DFT results

* hexagonal Pd<sub>2</sub>Ge [P-62m]: PBEsol with the coupling to phonons γ 1.94 mJ/(mol K²)
* KNiAl2(PO4)3·2H2O [C2/c]: HSE calculated smallest direct band-gap energy E<sub>g</sub>,dir 6.07 eV
* TaIrSi(110) surface [Pnma], 9.7 Å thick film: r2SCAN+SOC E<sub>vac</sub> − E<sub>F</sub> 4.53 eV
* Ca<sub>2</sub>ZrTiGe<sub>2</sub>O<sub>10</sub> [P-1]: r²SCAN energy above the convex hull 5 meV atom⁻¹, energy of cohesion 6.09 eV/atom, D<sub>calc</sub> 4.31 g/cm³